Computed values

At the r2SCAN level, Ba4MnN4 (space group P-1) shows a distance to the convex hull of 95 meV atom⁻¹, a cohesive energy of the solid of 4.11 eV per atom and a crystallographic density D_x of 5.39 g cm⁻³.
According to r²SCAN+U+rVV10, LiAgFeBr5 (space group C2/c) has a distance to the convex hull of 76 meV atom⁻¹ and a crystallographic density D_x of 4.23 g cm⁻³.
At the r2SCAN level, TlAl(CO3)2 (space group R-3) shows a distance to the convex hull of 0.0 meV atom⁻¹, a cohesive energy of the solid of 5.65 eV per atom, a crystallographic density D_x of 4.81 g cm⁻³ and an E_form (SOC) of -1.836 eV per atom.
When PbTe (Fm-3m) is measured, the cohesive energy is 465 kJ/mol (heats of formation), the density is 8.16 g/cm³ (300 K) and the formation enthalpy is -70.71 kJ/mol. At the r²SCAN+rVV10 level, PbTe (space group Cmcm) shows a distance to the convex hull of 49 meV atom⁻¹, a cohesive energy of the solid of 3.24 eV per atom, a crystallographic density D_x of 8.23 g cm⁻³ and an E_form (SOC) of -0.358 eV per atom.
According to r²SCAN+U+rVV10, ZnCr2F12 (space group P-1) has a distance to the convex hull of 0.0 meV atom⁻¹ and a crystallographic density D_x of 3.75 g cm⁻³.
According to r²SCAN+rVV10, Rb2CdZnP2 (space group P-6m2) has a distance to the convex hull of 41 meV atom⁻¹, a cohesive energy of the solid of 2.43 eV per atom and a crystallographic density D_x of 4.10 g cm⁻³.
At the r²SCAN+U level, SrCaMnTiO6 (space group P4mm) shows a distance to the convex hull of 42 meV atom⁻¹ and a crystallographic density D_x of 4.84 g cm⁻³.
At the r²SCAN+rVV10 level, HgGeF3 (space group P-1) shows a distance to the convex hull of 58 meV atom⁻¹, a cohesive energy of the solid of 3.42 eV per atom, a crystallographic density D_x of 5.89 g cm⁻³ and an E_form (SOC) of -1.926 eV per atom.
According to r²SCAN+rVV10, C2H2F3NO (space group P212121) has a distance to the convex hull of 146 meV atom⁻¹, a cohesive energy of the solid of 4.51 eV per atom and a crystallographic density D_x of 2.06 g cm⁻³.
According to r²SCAN+rVV10, C7H14O6 (space group C2) has a distance to the convex hull of 217 meV atom⁻¹, a cohesive energy of the solid of 4.36 eV per atom and a crystallographic density D_x of 1.58 g cm⁻³.
According to r²SCAN+rVV10, Tl3CePm2S6 (space group C2/m) (remark: 4f levels left out) has a distance to the convex hull of 0.0 meV atom⁻¹, a crystallographic density D_x of 6.21 g cm⁻³ and a net magnetic moment excluding Pm 4f moments of 1 μB per formula unit.
According to r2SCAN, Ba2MnSe2F2 (space group P-4m2) has a distance to the convex hull of 7 meV atom⁻¹, a cohesive energy of the solid of 4.77 eV per atom and a crystallographic density D_x of 5.17 g cm⁻³.
According to r²SCAN+rVV10, ordered MoTe1.5Se0.5 (space group P3m1) has a distance to the convex hull of 21 meV atom⁻¹, a cohesive energy of the solid of 4.10 eV per atom, a crystallographic density D_x of 7.44 g cm⁻³ and an E_form (SOC) of -0.390 eV per atom.
At the r2SCAN level, Ba2Fe2P2N (space group C2/m) shows a distance to the convex hull of 0.0 meV atom⁻¹, a cohesive energy of the solid of 4.47 eV per atom and a crystallographic density D_x of 5.31 g cm⁻³.
According to r2SCAN, Bi13O20 (space group I23) has a distance to the convex hull of 24 meV atom⁻¹, a cohesive energy of the solid of 3.87 eV per atom, a crystallographic density D_x of 9.17 g cm⁻³ and an E_form (SOC) of -1.077 eV per atom.
According to r²SCAN+rVV10, Ag2GaSbSe4 (space group I-4) has a distance to the convex hull of 125 meV atom⁻¹, a cohesive energy of the solid of 3.12 eV per atom, a crystallographic density D_x of 5.47 g cm⁻³ and an E_form (SOC) of -0.244 eV per atom.
According to r²SCAN+rVV10, CsTbS2 (space group P63/mmc) (remark: 4f levels left out) has a distance to the convex hull of 0.0 meV atom⁻¹ and a crystallographic density D_x of 5.14 g cm⁻³.
At the r2SCAN level, Na3CmV2O8 (space group P21/c) shows a distance to the convex hull of 13 meV atom⁻¹, a cohesive energy of the solid of 5.48 eV per atom, a crystallographic density D_x of 4.61 g cm⁻³, a net magnetic moment of 0.00 μB per formula unit and an E_form (SOC) of -2.684 eV per atom.
According to r²SCAN+rVV10, C9H10ClN3O5Ru (space group P-1) has a distance to the convex hull of 245 meV atom⁻¹, a cohesive energy of the solid of 4.86 eV per atom and a crystallographic density D_x of 2.02 g cm⁻³.
At the r2SCAN level, Sm2Be2GeO7 (space group P-421m) (remark: 4f levels left out) shows a distance to the convex hull of 0.0 meV atom⁻¹ and a crystallographic density D_x of 6.12 g cm⁻³.
At the r²SCAN+rVV10 level, C30H40CoN6 (space group P-1) shows a distance to the convex hull of 121 meV atom⁻¹, a cohesive energy of the solid of 4.74 eV per atom and a crystallographic density D_x of 1.34 g cm⁻³.
At the r2SCAN level, Y2ReO5 (space group I4/m) shows a distance to the convex hull of 13 meV atom⁻¹, a cohesive energy of the solid of 6.82 eV per atom, a crystallographic density D_x of 7.04 g cm⁻³ and an E_form (SOC) of -3.064 eV per atom.
According to r²SCAN+U, LiCdCoF6 (space group C2/c) has a distance to the convex hull of 9 meV atom⁻¹ and a crystallographic density D_x of 4.54 g cm⁻³.
At the r²SCAN+rVV10 level, CsIn2Cl3 (space group Pmc21) shows a distance to the convex hull of 92 meV atom⁻¹, a cohesive energy of the solid of 3.09 eV per atom and a crystallographic density D_x of 3.98 g cm⁻³.
According to r2SCAN, Cs3IrF6 (space group C2/m) has a distance to the convex hull of 8 meV atom⁻¹, a cohesive energy of the solid of 3.94 eV per atom, a crystallographic density D_x of 5.43 g cm⁻³ and an E_form (SOC) of -2.512 eV per atom.
According to r²SCAN+rVV10, C6H20N3O8P (space group P21) has a distance to the convex hull of 103 meV atom⁻¹, a cohesive energy of the solid of 4.26 eV per atom and a crystallographic density D_x of 1.57 g cm⁻³.
In experiments on CoSbS (Pbca), the density is 6.9 g/cm³ (parastibite, orthorhombic). According to r2SCAN, paracostibite (CoSbS) has a distance to the convex hull of 50 meV atom⁻¹, a cohesive energy of the solid of 3.73 eV per atom, a crystallographic density D_x of 6.99 g cm⁻³ and an E_form (SOC) of -0.319 eV per atom.
At the r2SCAN level, YNbO2(TeO3)2 (space group Cmce) shows a distance to the convex hull of 0.0 meV atom⁻¹, a cohesive energy of the solid of 5.43 eV per atom, a crystallographic density D_x of 5.60 g cm⁻³ and an E_form (SOC) of -2.265 eV per atom.
At the r²SCAN+U level, Mg4FeO5 (space group P-1) shows a distance to the convex hull of 11 meV atom⁻¹ and a crystallographic density D_x of 4.08 g cm⁻³.
At the r2SCAN level, CuPO4 (space group C2/c) shows a distance to the convex hull of 73 meV atom⁻¹, a cohesive energy of the solid of 4.70 eV per atom and a crystallographic density D_x of 3.54 g cm⁻³.
At the r²SCAN+rVV10 level, Ba4As2Te (space group I41/amd) shows a distance to the convex hull of 77 meV atom⁻¹, a cohesive energy of the solid of 4.00 eV per atom, a crystallographic density D_x of 4.59 g cm⁻³ and an E_form (SOC) of -1.493 eV per atom.
At the r²SCAN+rVV10 level, Cs4U(SCN)8 (space group P4/n) shows a distance to the convex hull of 139 meV atom⁻¹, a cohesive energy of the solid of 5.04 eV per atom, a crystallographic density D_x of 2.68 g cm⁻³ and an E_form (SOC) of -0.426 eV per atom.